Computed values

NiRu$_{4}$Al$_{5}$ intermetallic in #156 / DFT (PBEsol) / volume of the conventional unit cell (Z = 1): 137.3 Å³
Ca$_{5}$Mo$_{2}$As$_{4}$S$_{2}$ in #12 / r2SCAN meta-GGA / cell volume V (Z = 2): 633.1 Å³
SrZr2CN2 in P-3m1 / r2SCAN meta-GGA / volume of the unit cell: 84.42 Å³ / number of formula units Z: 1
P$_{2}$Se$_{3}$ in #14 / PBE+D3 / volume of the conventional unit cell (Z = 4): 518.4 Å³
Nb$_{3}$W$_{5}$ intermetallic in #229 / optB86b-vdW / unit cell volume: 264.2 Å³ / number of formula units Z: 2
lanthanum ruthenium phosphide (LaRu$_{2}$P$_{2}$) in #139 / CHGNet 0.3.0 (machine-learned potential) / cell volume V: 178.7 Å³ / number of formula units Z: 2 / volume per atom: 17.87 Å³
titanium molybdenum rhenium telluride (TiMo$_{2}$ReTe$_{8}$) in #187 / rev-vdW-DF2 / unit-cell volume (Z = 1): 310.4 Å³ / volume per atom: 25.87 Å³
hafnium indium phosphide (Hf$_{2}$InP) in #194 / DFT (PBEsol) / volume of the unit cell: 161.0 Å³ / number of atoms in the cell: 8
Pd$_{3}$Al$_{7}$ intermetallic in #229 / r2SCAN meta-GGA / cell volume: 662.8 Å³ / number of formula units Z: 4
SnGeO$_{4}$ in #7 / MACE-MPA-0 (machine-learned potential) / unit cell volume: 230.3 Å³ / number of formula units Z: 2 / volume per atom: 19.20 Å³
lead iron oxide (PbFeO$_{2}$) in #123 / r2SCAN meta-GGA / cell volume (4 atoms): 56.34 Å³
o′-P2O5 in Pnma / r2SCAN+rVV10 / volume of the unit cell (Z = 4): 340.5 Å³
strontium zinc oxide (SrZnO$_{2}$) in #152 / vdW-DF-cx / cell volume (Z = 3): 181.7 Å³
Nb5Co6Pt in Immm / SevenNet-0 (machine-learned potential) (remark: doubtful: it relaxed to a cell whose proportions differ from the given one's by over 8%) / unit cell volume: 344.6 Å³ / number of atoms in the cell: 24 / volume per atom: 14.36 Å³
Au$_{2}$Ag intermetallic in #194 / PET-OMat-S (machine-learned potential) / volume of the unit cell: 109.4 Å³ / number of formula units Z: 2
cobalt nickel gallium antimonide (CoNi$_{12}$Ga$_{2}$Sb) in #123 / r2SCAN meta-GGA / unit-cell volume (16 atoms): 181.3 Å³ / volume per atom: 11.33 Å³
Zr3ScB2C4 in Amm2 / r2SCAN meta-GGA / cell volume (Z = 2): 239.8 Å³
NiFeO(SO$_{4}$) in #15 / r2SCAN+U / unit cell volume: 362.6 Å³ / number of formula units Z: 4
C$_{6}$H$_{8}$MnO$_{4}$S$_{2}$ in #18 / r2SCAN+rVV10 / unit cell volume: 415.8 Å³ / number of formula units Z: 2
cadmium zinc oxide (CdZnO$_{2}$) in #115 / PW91 / unit cell volume (4 atoms): 58.02 Å³ / volume per atom: 14.50 Å³
Er$_{3}$CrRh$_{2}$ intermetallic in #227 / DFT (PBE) / volume of the conventional unit cell (96 atoms): 1970 Å³
AgTe$_{2}$Cl in #14 / r2SCAN+rVV10 / conventional cell volume (Z = 4): 467.5 Å³
Al(NH$_{3}$)$_{2}$Br$_{3}$ in #12 / r2SCAN+rVV10 / unit cell volume: 331.4 Å³ / number of formula units Z: 2 / volume per atom: 13.81 Å³
barium strontium zirconium oxide (BaSrZr$_{2}$O$_{6}$) in #25 / SevenNet-l3i5+D3(BJ) (machine-learned potential) / cell volume: 148.7 Å³ / number of formula units Z: 1
Mn6IrFeN2 in Fm-3m / DFT (PBE) / unit cell volume: 418.4 Å³ / number of atoms in the cell: 40
Cd$_{3}$Zn$_{3}$SeOTe$_{4}$ in #8 / r2SCAN meta-GGA / cell volume (Z = 2): 656.9 Å³
titanium nickel silicide (TiNiSi$_{2}$) in #31 / DFT-LDA / unit cell volume: 98.63 Å³ / number of atoms in the cell: 8
CSi$_{5}$ in #44 / PET-OMAD-S (machine-learned potential) / volume of the conventional unit cell (12 atoms): 194.0 Å³ / volume per atom: 16.17 Å³
niobium molybdenum silicide (NbMoSi$_{2}$) in #44 / PET-OMat-S (machine-learned potential) / unit-cell volume: 128.6 Å³ / number of formula units Z: 2
BaMg$_{6}$Li$_{2}$Au$_{2}$ intermetallic in #38 / PET-OMAD-S (machine-learned potential) / unit cell volume: 501.6 Å³ / number of formula units Z: 2
barium strontium silicide (BaSrSi$_{4}$) in #119 / r2SCAN meta-GGA / unit cell volume: 291.1 Å³ / number of formula units Z: 2
Hf$_{4}$C$_{3}$Se in #65 / MACE-MPA-0 (machine-learned potential) / unit-cell volume: 227.5 Å³ / number of formula units Z: 2